[r2SCAN] Re2BeSi3 (P4mm): volume of the conventional unit cell (Z = 1) = 73.80 Å³
[PET-MAD-S 1.6 (machine-learned potential)] bcc K: volume of the conventional unit cell (2 atoms) = 150.8 Å³
[PBE] RbMgSb (P4/nmm): volume of the unit cell (6 atoms) = 209.1 Å³
[PBEsol+D3(BJ)] Ce-Ga compound CeGa (#166): conventional cell volume (hexagonal axes, 6 atoms) = 118.4 Å³
[PBE] CaMnO3 (Pnma): unit cell volume = 210.0 Å³, number of formula units Z = 4
[PBEsol+D3] Sr3In4O9 (strontium indium oxide) (#155): cell volume V (hexagonal axes, Z = 3) = 707.6 Å³
[PET-MAD-S 1.6 (machine-learned potential)] SnSi3 (P-4m2): volume of the unit cell = 188.0 Å³, number of atoms in the cell = 8
[r²SCAN+rVV10] ScBr2F (#71): unit cell volume (8 atoms) = 196.3 Å³